DFT results

| Formula | Space group | Functional | Result |
|---|---|---|---|
| Cs$_2$SrMg$_2$S$_4$ | C2/m, No. 12 | r²SCAN+D3(BJ)-ATM | cell volume (Z = 2) 527.7 Å³ |
| Zr$_2$VCN$_2$ | Cm, No. 8 | DFT-PBEsol | cell volume (12 atoms) 134.8 Å³ |
| InGaNAs | Pmn2$_1$, No. 31 | MS1 | cell volume 151.4 Å³; number of formula units Z 2; volume per atom 18.93 Å³ |
| Li2Cu2O3 | P-1 | r²SCAN+U | cell volume (70 atoms) 684.6 Å³; volume per atom 9.780 Å³ |
| Co$_3$InO$_6$ | R3, No. 146 | PET-OMat-S (machine-learned potential) | cell volume (hexagonal axes) 290.7 Å³; number of atoms in the cell 30 |
| Si$_5$GeC$_6$ | P31m, No. 157 | DFT-PBEsol | cell volume 127.0 Å³; number of atoms in the cell 12; volume per atom 10.59 Å³ |
| TaNbP2 | Cm | WC | cell volume (16 atoms) 250.1 Å³; volume per atom 15.63 Å³ |
| RaBON | R3c, No. 161 | r²SCAN+D4 | cell volume (hexagonal axes, 72 atoms) 1186 Å³ |
| Pb$_2$CdO$_3$ | P-3, No. 147 | r²SCAN+rVV10 | cell volume (Z = 2) 238.4 Å³; volume per atom 19.87 Å³ |
| HfNi$_2$Si$_3$ | I4/mmm, No. 139 | DFT-r2SCAN | cell volume (Z = 4) 364.6 Å³; volume per atom 15.19 Å³ |
| PbSiGe$_2$ | P-4m2, No. 115 | DFT (LDA) | cell volume (Z = 1) 102.4 Å³ |
| Ca$_2$In$_2$O$_5$ | Pnma, No. 62 | DFT-HSE06 | cell volume (36 atoms) 511.9 Å³ |